Computed values

compound; symmetry; functional; theoretical bandgap [eV]; measured
Cu3N; Pm-3m; r2SCAN meta-GGA; 0.23; optical gap 1.92 eV (anti-ReO3, UV-vis absorption)
Au2 Ge2 Mg2 Sr1; R-3m, rhombohedral; HSE06 hybrid DFT; 0.00; -